First-principles data

HSE06 gives Sr₆NbO₈ (No. 225) a maximum local magnetic moment of 0.45 Bohr magnetons, a magnetization of 0.00 T and an energy gain of the FM state over the most stable alternative spin configuration of -4 meV per magnetic atom.
PBEsol predicts that CoPd₂In₃ (No. 164) (remark: the magnetic order is undecided) has a maximum local magnetic moment of 0.85 Bohr magnetons, a magnetization of 0.00 T, an absolute spin polarisation at the Fermi level of 0.00 % and an energy gain of the FM state over the most stable alternative spin configuration of -4 meV per magnetic atom.
r2SCAN+rVV10 predicts that TiMnAuP (No. 129) (remark: the magnetic order is undecided) has a maximum local magnetic moment of 4.20 Bohr magnetons, a magnetization of 0.15 T, an absolute spin polarisation at the Fermi level of 37 % and an energy gain of the FM state over the most stable alternative spin configuration of -4 meV per magnetic atom.
r2SCAN+rVV10 predicts that CeScCdH7 (P4/nmm) (remark: the magnetic order is undecided) has a maximum local magnetic moment of 0.80 Bohr magnetons, a magnetization of 0.00 T, an absolute spin polarisation at the Fermi level of 0.00 % and an energy gain of the FM state over the most stable alternative spin configuration of -1 meV per magnetic atom.
r2SCAN+U predicts that double perovskite La₂FeCrO₆ (No. 14) has a maximum local magnetic moment of 3.97 Bohr magnetons, a magnetization of 0.19 T and an energy gain of the FM state over the most stable alternative spin configuration of -24 meV per magnetic atom.
r2SCAN+U gives Fe2TiO5 (C2) a maximum local magnetic moment of 3.89 Bohr magnetons, a magnetization of 0.00 T and an energy gain of the FM state over the most stable alternative spin configuration of -160.1 meV per magnetic atom.
r2SCAN gives TiCo₆Ni (No. 225) a maximum local magnetic moment of 1.70 Bohr magnetons, a magnetization of 1.24 T and an absolute spin polarisation at the Fermi level of 78 %.
HSE06 predicts that LiCuO₂ (No. 141) has a maximum local magnetic moment of 1.01 Bohr magnetons and a magnetization of 0.00 T.
r2SCAN gives U₃Co₂Si₇ (No. 65) a maximum local magnetic moment of 2.16 Bohr magnetons, a magnetization of 0.00 T, an absolute spin polarisation at the Fermi level of 0.00 % and an energy gain of the FM state over the most stable alternative spin configuration of -47 meV per magnetic atom.
r2SCAN+U predicts that Nd₃Ni₂Sb₃O₁₄ (No. 5) (remark: 4f moments left out) has a maximum local magnetic moment of 1.73 Bohr magnetons, a magnetization of 0.00 T and an energy gain of the FM state over the most stable alternative spin configuration of -1 meV per magnetic atom.
r2SCAN+U+rVV10 predicts that CrC₃O₆ (No. 148) has a maximum local magnetic moment of 2.45 Bohr magnetons, a magnetization of 0.00 T and an energy gain of the FM state over the most stable alternative spin configuration of -10 meV per magnetic atom.
r2SCAN+rVV10 gives TiCu₃P₂ (No. 164) (remark: the magnetic order is undecided) a maximum local magnetic moment of 0.60 Bohr magnetons, a magnetization of 0.00 T, an absolute spin polarisation at the Fermi level of 0.00 % and an energy gain of the FM state over the most stable alternative spin configuration of -4 meV per magnetic atom.
r2SCAN+U+rVV10 gives Ga₂VO₄ (No. 74) a maximum local magnetic moment of 2.14 Bohr magnetons, a magnetization of 0.00 T, an absolute spin polarisation at the Fermi level of 0.00 % and an energy gain of the FM state over the most stable alternative spin configuration of -123.2 meV per magnetic atom.
r2SCAN gives Tl₂Pd₂O₅ (No. 131) (remark: the magnetic order is undecided) a maximum local magnetic moment of 0.11 Bohr magnetons, a magnetization of 0.03 T and an absolute spin polarisation at the Fermi level of 68 %.
SCAN gives CaLaGaP (Cmcm) (remark: the magnetic order is undecided) a maximum local magnetic moment of 0.03 Bohr magnetons, a magnetization of 0.02 T and an absolute spin polarisation at the Fermi level of 28 %.
r2SCAN gives Mn₂Ga₆P (No. 156) (remark: the magnetic order is undecided) a maximum local magnetic moment of 4.01 Bohr magnetons, a magnetization of 0.25 T and an absolute spin polarisation at the Fermi level of 28 %.
r2SCAN+U predicts that ZrTiO₃ (No. 19) has a maximum local magnetic moment of 1.21 Bohr magnetons, a magnetization of 0.10 T and an energy gain of the FM state over the most stable alternative spin configuration of -6 meV per magnetic atom.
r2SCAN predicts that SrMn₂Ge (No. 12) has a maximum local magnetic moment of 3.87 Bohr magnetons, a magnetization of 0.00 T, an absolute spin polarisation at the Fermi level of 0.00 % and an energy gain of the FM state over the most stable alternative spin configuration of -229 meV per magnetic atom.
r2SCAN gives BaCr₅Fe₃ (No. 38) (remark: the magnetic order is undecided) a maximum local magnetic moment of 2.95 Bohr magnetons, a magnetization of 0.00 T and an absolute spin polarisation at the Fermi level of 0.00 %.
r2SCAN gives Mn4SiSb2 (I4/mcm) a maximum local magnetic moment of 3.56 Bohr magnetons, a magnetization of 0.00 T, an absolute spin polarisation at the Fermi level of 0.00 % and an energy gain of the FM state over the most stable alternative spin configuration of -41 meV per magnetic atom.
HSE06 predicts that Bi4Si5O14(AsO4) (Pm) (remark: the magnetic order is undecided) has a maximum local magnetic moment of 0.18 Bohr magnetons, a magnetization of 0.03 T and an energy gain of the FM state over the most stable alternative spin configuration of 0.0 meV per magnetic atom.
r2SCANh predicts that Na₂SnOsO₆ (No. 14) has a maximum local magnetic moment of 0.90 Bohr magnetons, a magnetization of 0.21 T and an energy gain of the FM state over the most stable alternative spin configuration of 11 meV per magnetic atom.
r2SCAN predicts that Ta₃Co₄Zn (No. 229) has a maximum local magnetic moment of 1.37 Bohr magnetons, a magnetization of 0.52 T, an absolute spin polarisation at the Fermi level of 81 % and an energy gain of the FM state over the most stable alternative spin configuration of 85.1 meV per magnetic atom.
r2SCAN+U predicts that MgNiO2 (R-3m) has a maximum local magnetic moment of 1.69 Bohr magnetons, a magnetization of 0.00 T and an energy gain of the FM state over the most stable alternative spin configuration of -3 meV per magnetic atom.